{"compound": "CsHoS2", "space_group": "R-3m", "system": "electrons", "method": "HSE06", "highest power factor over relaxation time (300 K) [×10¹⁰ W/(m K² s)]": 11, "highest power factor over relaxation time (600 K) [×10¹⁰ W/(m K² s)]": 30, "highest power factor over relaxation time (900 K) [×10¹⁰ W/(m K² s)]": 55}
{"compound": "monoclinic CaZn11Ge", "space_group": "C2/m", "method": "r2SCAN", "quadrupole coupling size (Ge) [MHz]": 17.5, "highest NQR line (Ge) [MHz]": 2.86}
{"compound": "Si-Al-Y-O-N glass (cation ratio Si:Al:Y = 56:25:19, N/(N+O) = 0.24)", "method": "HSE06", "remark": "a learned potential made the glass", "computed gap with tail states [eV]": 4.731}
{"compound": "monoclinic InSiTe3", "space_group": "C2/m", "system": "Te-site F (F(Te)), 8j position, fractional coordinates 0.24, 0.17, 0.74, at the defect's most favourable allowed chemical potentials", "method": "r²SCAN+rVV10 with HSE06 band edges", "formation energy with Fermi level at valence band top (charge +1) [eV]": 0.22, "formation energy with Fermi level at valence band top (charge 0) [eV]": 1.29, "formation energy with Fermi level at valence band top (charge -1) [eV]": 2.95}
{"compound": "Ba2ZnO2Br2", "space_group": "C2/m", "method": "r²SCAN+D3(BJ)-ATM", "remark": "doubtful", "hole mass (harmonic mean over directions) [m_e]": 2.971}
{"compound": "trigonal Ga2AlN2P", "space_group": "P3m1", "method": "PET-OMat-S (machine-learned potential)", "bulk modulus [GPa]": 123}
{"compound": "CrMnAlB2", "space_group": "Amm2", "method": "r2SCAN", "quadrupole coupling size (Mn) [MHz]": 6.04, "highest NQR line (Mn) [MHz]": 1.66, "field gradient Vzz (Al) [×10²¹ V/m²]": -0.93, "field gradient's asymmetry (Al)": 0.19, "quadrupole coupling size (Al) [MHz]": 3.31, "highest NQR line (Al) [MHz]": 0.987}
{"compound": "La5GdN6", "space_group": "P1", "method": "r2SCAN", "field gradient Vzz (Gd) [×10²¹ V/m²]": 5.41, "field gradient's asymmetry (Gd)": 0.63, "quadrupole coupling size (Gd) [MHz]": 166, "highest NQR line (Gd) [MHz]": 88.3}
{"compound": "tetragonal AgInGeTe4", "space_group": "I-4", "system": "In-site Sn (Sn(In))", "method": "r²SCAN+rVV10 with HSE06 band edges", "zero phonon line (hole capture at charge 0) [eV]": 0.84, "relaxation energy (hole capture at charge 0) [eV]": 0.30, "mean phonon energy (hole capture at charge 0) [meV]": 12, "lower bound on the Huang Rhys factor (hole capture at charge 0)": 25.3, "classical barrier to nonradiative capture (hole capture at charge 0) [eV]": 0.24, "emission peak if radiative (hole capture at charge 0) [eV]": 0.54}
{"compound": "L12 AuCu3", "system": "Cu-site Zn (Zn(Cu)), 1-in-24 replacement", "method": "LDA", "remark": "doubtful: it includes the strain energy of another functional's geometry", "substitution energy [eV]": -0.50}
{"compound": "PbHgTc2O8", "space_group": "R-3m", "method": "HSE06", "computed least direct gap [eV]": 1.35, "computed band gap with spin-orbit coupling [eV]": 1.12, "computed least direct gap with spin-orbit coupling [eV]": 1.12}
{"compound": "tetragonal BiNiRhO6", "space_group": "P42nm", "method": "r²SCAN+U shifted to the HSE06 gap", "computed onset above band gap [eV]": 0.07, "onset of direct absorption at 10 per μm [eV]": 1.33, "direct absorption at 589 nm [per μm]": 31, "efficiency of an ideal solar cell 0.5 μm thick by direct absorption [%]": 30.6}
{"compound": "triclinic C17H15ClO5", "space_group": "P-1", "method": "r²SCAN+rVV10", "volume [Å³ per atom]": 9.5}
{"compound": "orthorhombic MnPd3Cu2", "space_group": "Cmmm", "method": "r2SCAN", "electrons per atom (filled shells, Mn 3d)": 5.4, "band centre from the Fermi level (filled shells, Mn 3d) [eV]": -3.14, "electrons per atom (filled shells, Pd 4d)": 9.5, "band centre from the Fermi level (filled shells, Pd 4d) [eV]": -2.92, "electrons per atom (filled shells, Cu 3d)": 9.8, "band centre from the Fermi level (filled shells, Cu 3d) [eV]": -2.13}
{"compound": "monoclinic RbSi3BO8", "space_group": "C2", "method": "r2SCAN", "mean electron mass [electron masses]": 0.51}
{"compound": "monoclinic TlCrGeS3", "space_group": "P21/m", "method": "r2SCAN", "other spins edge below the valence band top [eV]": 0.17, "other spins edge above the conduction band bottom [eV]": 0.40}
{"compound": "monoclinic LuSbCl6", "space_group": "C2", "method": "PBEsol+D3(BJ)", "energy of formation [eV per atom]": -1.87}
{"compound": "rhombohedral BiScO3", "space_group": "R3m", "method": "r²SCAN shifted to the HSE06 gap", "onset of direct absorption at 1 per μm [eV]": 4.65, "computed onset above band gap [eV]": 0.35, "onset of direct absorption at 10 per μm [eV]": 4.82, "direct absorption at 589 nm [per μm]": 0.00, "efficiency of an ideal solar cell 0.5 μm thick by direct absorption [%]": 0.0}
{"compound": "monoclinic NiPtSi2", "space_group": "P21/m", "system": "(2 1 0) slab, NSP calculation", "method": "r2SCAN", "work function [eV]": 5.17}
{"compound": "sinoite (Si2ON2)", "system": "Si-site As (As(Si))", "method": "HSE06", "transition level above valence band (+1/-1) [eV]": 3.63, "transition level below conduction band (+1/-1) [eV]": 2.96, "transition level above valence band (-1/-3) [eV]": 5.62, "transition level below conduction band (-1/-3) [eV]": 0.97}
{"compound": "rhombohedral Y6TeO12", "space_group": "R-3", "system": "Y-site Mg (Mg(Y)), growth conditions giving the lowest defect formation energy", "method": "r²SCAN with HSE06 band edges", "formation energy with Fermi level in mid gap [eV]": 0.90}
{"compound": "hexagonal C(0001)/CeO2(111) interface", "method": "r²SCAN+rVV10", "shortest distance across [Å]": 3.17, "interface dipole [eV]": -0.308}
{"compound": "tetragonal Sc2Rh4InAl", "space_group": "P4/mmm", "method": "r2SCAN", "remark": "metallic, and in good metals electrons carry most of the heat", "bulk over shear modulus": 1.97, "longitudinal sound speed [km/s]": 5.80, "transverse sound speed [km/s]": 3.19, "mean sound speed [km/s]": 3.56, "Debye temperature [K]": 425, "minimum lattice thermal conductivity [W/(m K)]": 1.1}
{"compound": "tetragonal BaPdGa2Ge", "space_group": "I4mm", "method": "r2SCAN", "energy of formation [eV per atom]": -0.63}